Formula	Space group	Method	Result
PdO2	Cmce	r²SCAN+rVV10	m*h,a 3.1 m_0; hole effective mass along the b axis 3.9 m_0; effective hole mass along the crystallographic c axis 6.5 m_0
C16H20NiO10	P-1	r²SCAN+rVV10	m*h,a 2.2 m_0; hole effective mass at 3° from the normal to the ac plane 11 m_0
huntite-type NdGa3(BO3)4	-	r2SCAN	hole eff. mass (ab plane) 4.0 m_0; effective hole mass along the crystallographic c axis 15 m_0
LaTiO2N	P1	r2SCAN	effective mass of holes at 18° to the a-axis 0.44 m_0; hole effective mass at 18° from the normal to the ac plane 0.55 m_0
LaV(PO4)2	C2	r²SCAN+U	hole effective mass at 8° from the normal to the bc plane 8.8 m_0; hole effective mass along the b axis 22 m_0; hole effective mass mh* at 8° from [001] 46 m_0
TiAsO4	Cm	r²SCAN+U	hole effective mass along the b axis 2.3 m_0; effective mass of holes at 9° to the a-axis 2.4 m_0; m* of holes at 9° from the normal to (001) 6.0 m_0
H2Si2O3	R-3	r²SCAN+rVV10	hole eff. mass (ab plane) 13 m_0; effective hole mass along the crystallographic c axis 10 m_0
InV3O9	C2/c	r2SCAN	hole effective mass at 20° from the normal to the bc plane 6.4 m_0; hole effective mass mh* at 20° from [001] 15 m_0; hole effective mass along the b axis 22 m_0
TlRhF4	C2/c	r2SCAN	effective mass of holes at 10° to the a-axis 2.2 m_0; hole effective mass along the b axis 3.1 m_0; m* of holes at 10° from the normal to (001) 3.4 m_0
NiP5O14	P21/c	r²SCAN+U	effective mass of holes at 3° to the a-axis 18 m_0; hole effective mass along the b axis 26 m_0
Li2SeBr6	P-31m	r²SCAN+rVV10	hole eff. mass (ab plane) 2.3 m_0; effective hole mass along the crystallographic c axis 2.4 m_0
NaCuCdS2	P3m1	r2SCAN	hole eff. mass (ab plane) 0.43 m_0
LiWF6	P-1	r²SCAN+U	mh* at 24° from [1−11] 9.7 m_0; mh* at 13° from [10−1] 14 m_0; mh* at 12° from [011] 35 m_0
Tl2HoYSe4	P2/m	r²SCAN+rVV10	mh* (⊥ ab plane) 0.16 m_0; m*h,a 0.45 m_0; hole effective mass along the b axis 0.45 m_0
C15H14N2O4	C2/c	r²SCAN+rVV10	effective hole mass along the crystallographic c axis 3.3 m_0; hole effective mass along the b axis 31 m_0
Sr3PdIrO6	C2/c	r2SCAN	hole effective mass along the b axis 2.0 m_0; effective mass of holes at 5° to the a-axis 2.4 m_0; m* of holes at 5° from the normal to (001) 8.2 m_0